Gd2H2BrCl3 in P3m1 | r²SCAN+rVV10 | formation energy: -2.00 eV per atom
Ti6Sn2O in P-3m1 | r2SCAN | formation energy: -0.94 eV per atom
chalcopyrite MgSiP2 | LDA | formation energy: -0.43 eV per atom
Ce2AcUS8 in Pmmm | r2SCAN | formation energy: -1.97 eV per atom
Sr4SeTeS2 in Cmmm | HSE06 | formation energy: -2.16 eV per atom
Sc2HfNb3N6 in C2/m | r2SCAN | formation energy: -1.69 eV per atom
VPd9Al2 in P4/mmm | r2SCAN | formation energy: -0.51 eV per atom
RuSi3 in P6_3/mmc | r2SCAN | formation energy: 0.07 eV per atom
Mg2ZnS3 in Cmc2_1 | r²SCAN+rVV10 | formation energy: -1.41 eV per atom
ThNbB4 in Cmmm | r2SCAN | formation energy: -0.66 eV per atom
MoWS6 in C2/m | PBEsol | formation energy: -0.35 eV per atom
Ca3FeRhO6 in R-3c | r²SCAN+U | formation energy: -2.45 eV per atom
Cs6B2SO5 in Pm | r2SCAN | formation energy: -1.91 eV per atom
Pt3Al4 in R-3m | HSE06 (remark: doubtful: it includes the strain energy of another functional's geometry) | formation energy: -1.11 eV per atom
C11H15NO5 in P-1 | r²SCAN+rVV10 | formation energy: -0.33 eV per atom
Nb2MoFe in P4/mmm | r2SCAN | formation energy: -0.02 eV per atom
MgZrIrRh in P-42m | LDA (remark: doubtful: it includes the strain energy of another functional's geometry) | formation energy: -0.75 eV per atom
Cd2SCl2 in P-3m1 | rev-vdW-DF2 | formation energy: -0.99 eV per atom
Sr2Mg5Zn3 in Cmc21 | r2SCAN | formation energy: -0.10 eV per atom
Pb3S2Se in P21/m | r²SCAN+rVV10 (remark: doubtful: it includes the strain energy of another functional's geometry) | formation energy: -0.70 eV per atom
TiPtAu in I4mm | r2SCAN | formation energy: -0.78 eV per atom
Ho2Mo2C3 in C2/m | r2SCAN | formation energy: -0.48 eV per atom
InBiTa2O8 in I-4 | GAM | formation energy: -1.93 eV per atom
C19H15N3O2 in P-1 | r²SCAN+rVV10 | formation energy: -0.08 eV per atom